First-principles data

| formula | symmetry | system | experiment | method | remark | result |
|---|---|---|---|---|---|---|
| TiAgCsCl6 | P312 | - | - | r2SCAN+SOC | - | valence spin splitting 12 meV; valence spin splitting coefficient α 0.05 eV Å; conduction spin splitting 0.00 meV |
| ScNiTeO6 | P42nm | - | - | r2SCAN+U | - | Curie Weiss temperature -12 K |
| ZnSnO3 | Pnma | - | - | r2SCAN | - | distance to the next valence band 0.00 eV |
| FrZn2F6 | P-31m | - | - | r2SCAN | - | colour CIELAB (L*) 43; colour CIELAB (a*) -8; colour CIELAB (b*) 43; colour CIELAB (C*) 44 |
| Sn2Ba3As4 | P21/c | - | - | r2SCAN+rVV10 shifted to the HSE06 gap | - | refractive index at long wavelengths 3.17; electronic permittivity 10.0; refractive index at 589 nm 3.74; birefringence at long wavelengths 0.154; birefringence at 589 nm 0.373; onset of direct absorption at 1 per μm 1.51 eV |
| selenium | C2221 | -3% uniaxial deformation along [010], cell otherwise fixed | unstrained Se (trigonal, P3121): hole mass 1.4 m_e (density-of-states) | rev-vdW-DF2 | - | hole mass (harmonic mean over directions) 0.715 m_e; energy relative to the unstrained cell 2.404 meV/atom; uniaxial stress, positive in tension -0.848 GPa |
| CoZn2PoO6 | C2/c | - | - | HSE06 | - | sizes of the largest moments within atomic spheres (Co) 2.63 μB |
| AlAs0.75Sb0.25/In0.5Ga0.5As on InP(001) | - | - | - | HSE06+SOC | - | electron barrier from the first layer into the second -0.669 eV; hole barrier from the first layer into the second -0.178 eV; theoretical first layer's gap 1.500 eV; theoretical second layer's gap 0.652 eV |
| Rb2LiPO4 | Cmc21 | holes | - | HSE06+SOC | The holes are so heavy that they may hop rather than move in bands, which the calculation assumes | Seebeck coefficient at 600 K (doping 1e+18 per cm³) 809 μV/K; Seebeck coefficient at 600 K (doping 1e+19 per cm³) 610 μV/K; Seebeck coefficient at 600 K (doping 1e+20 per cm³) 412 μV/K; Seebeck coefficient at 600 K (doping 1e+21 per cm³) 214 μV/K |
| Ti2NbZrN4 | Pmm2 | - | - | r2SCAN | - | density of states within about 0.2 eV of the Fermi level 0.443 states/eV per atom |
| Zr3Y3SbAs5 | Cm | - | - | PET-MAD-S 1.6 (machine-learned potential) | - | volume 23.0 Å³/atom |
| Re3Tl2S6 | C2/c | - | - | r2SCAN | - | electron density of states mass 2.6 m_e; effective density of conduction states at 300 K 1.1e+20 per cm³; distance to the next conduction band 0.04 eV; hole mass 0.85 m_e; hole density of states mass 0.82 m_e; effective density of valence states at 300 K 1.9e+19 per cm³ |
| Cs8OCl3F3 | R-3m | - | - | r2SCAN+SOC | - | valence spin splitting 0.00 meV; valence spin splitting coefficient α 0.00 eV Å; conduction spin splitting 0.00 meV; conduction spin splitting coefficient α 0.00 eV Å |
| glassy (TiO2)0.83(ZrO2)0.17 | - | - | - | r2SCAN+rVV10 | a learned potential made the glass | harmonic heat capacity (100 K) 0.220 J/(g K); harmonic heat capacity (150 K) 0.363 J/(g K); harmonic heat capacity (200 K) 0.478 J/(g K); harmonic heat capacity (250 K) 0.564 J/(g K); harmonic heat capacity (300 K) 0.627 J/(g K); harmonic heat capacity (400 K) 0.709 J/(g K) |
| stannite silver zinc tin sulfide | - | - | - | r2SCAN | - | hole mass (in the ab plane) 0.95 m_e; hole mass (along c) 0.83 m_e |
| molybdenum sulfide selenide | P-6m2 | molybdenum vacancy, Wyckoff 1d, x = 1/3, y = 2/3, z = 0.5 | - | HSE06 | - | transition level above valence band (+1/0) 0.26 eV; transition level below conduction band (+1/0) 0.73 eV |
| Mo2CuRbO8 | P-3 | - | - | r2SCAN | the magnetic order is undecided | net magnetic moment 0.17 μB/atom |
| Y5P4Se | C2/m | - | - | r2SCAN | - | electrons per atom (filled shells, Y 4d) 2.0; electrons per atom (filled shells, P 3p) 4.0; band centre from the Fermi level (filled shells, P 3p) -2.97 eV; electrons per atom (filled shells, Se 4p) 4.7; band centre from the Fermi level (filled shells, Se 4p) -4.52 eV |
| AuIn2ScO6 | P-1 | - | - | r2SCAN+D3(BJ) | - | mean electronic relative permittivity 5.363; long-wavelength refractive index (mean over directions) 2.316 |
| CuYTeS | P21/c | magnesium-for-yttrium substitution | - | r2SCAN with HSE06 band edges | - | transition level above valence band (0/-1) 0.01 eV; transition level below conduction band (0/-1) 1.12 eV |
| Al5N2As2Sb | R3m | - | - | r2SCAN | - | density of states within about 0.2 eV of the Fermi level 0.106 states/eV per atom |
| Ga4Sb3As | P-43m | antimony vacancy, at the allowed chemical potentials that minimize its formation energy | - | r2SCAN+rVV10 with HSE06 band edges | - | formation energy with Fermi level at valence band top (charge +3) 3.40 eV; formation energy with Fermi level at valence band top (charge +2) 3.23 eV; formation energy with Fermi level at valence band top (charge +1) 2.66 eV; formation energy with Fermi level at valence band top (charge -1) 2.97 eV; formation energy with Fermi level at valence band top (charge -2) 3.83 eV; formation energy with Fermi level at valence band top (charge -3) 4.54 eV |
| MnFe4Pd2Ni | P4/mmm | +2.4% uniaxial strain along [100], other dimensions held | - | PBEsol+DMFT | - | largest lasting moment of a d shell in the paramagnet 3.494 μB; largest instantaneous moment of a d shell 3.675 μB |
| Al4Ga3PdSr2 | P-4m2 | - | - | r2SCAN | - | mean Bader charge (Sr) 1.35 e; mean Bader charge (Pd) -1.79 e; mean Bader charge (Ga) -1.67 e; mean Bader charge (Al) 1.03 e |
| Bi2SnIn2Au7 | C2/m | - | - | r2SCAN | - | permittivity at 633 nm (ε1) -20; permittivity at 633 nm (ε2) 19 |
| beta-NaFeO2-type lithium gallium selenide | - | - | - | an optimally tuned hybrid (PBE-based) | - | tuned share of exact exchange at short range 36.8 %; spread of the Wannier function that it's tuned on 2.22 Å² |
| AlGaScN3 | P3m1 | [0001], [11-20] shear strain component = +3.6% | - | PBEsol | - | lowest optical phonon at the zone centre (negative if imaginary) 111.5 cm⁻¹; mean electronic relative permittivity 8.005; long-wavelength refractive index (mean over directions) 2.829 |
| lithium monosilicide | I41/a | - | - | r2SCAN | - | colour CIELAB (L*) 77; colour CIELAB (a*) -1; colour CIELAB (b*) 1; colour CIELAB (C*) 2 |
| BiTiZr | Cmcm | - | - | r2SCAN | - | sizes of spin moments (with spin-orbit coupling, Ti) 0.67 μB; net spin moment (with spin-orbit coupling) 0.95 μB per formula unit |
| HfBa3S5 | I4/mcm | - | - | r2SCAN+rVV10 | - | distance to the next valence band 0.10 eV |
| InCr2S4 | I41/amd | - | - | PBEsol | - | density of states within about 0.4 eV of the Fermi level 0.482 states/eV per atom; spin polarisation near the Fermi level -1.38 %; largest spin moment on one atom 2.770 μB |
| Sc5Co4Si | P4/mmm | - | - | vdW-DF-cx | doubtful | spin polarisation near the Fermi level 30.79 % |